We ran r²SCAN on InPd$_{2}$Mg$_{3}$La$_{3}$ (P$\bar{6}$2m) and found that its reflectivity at 450 nm is 49 %, its reflectivity at 550 nm is 60 %, its reflectivity at 633 nm is 60 % and its reflectivity at 650 nm is 60 %. We ran r²SCAN+rVV10 on Ni$_{3}$CaSr (P3m1) and found that its reflectivity at 450 nm is 48 %, its reflectivity at 550 nm is 48 %, its reflectivity at 633 nm is 55 % and its reflectivity at 650 nm is 57 %. We ran r²SCAN on BiNbHf (C2/m) and found that its reflectivity at 450 nm is 49 %, its reflectivity at 550 nm is 51 %, its reflectivity at 633 nm is 52 % and its reflectivity at 650 nm is 51 %. We ran r²SCAN+rVV10 on MgBi2 (C2/m) and found that its reflectivity at 450 nm is 69 %, its reflectivity at 550 nm is 67 %, its reflectivity at 633 nm is 67 % and its reflectivity at 650 nm is 67 %.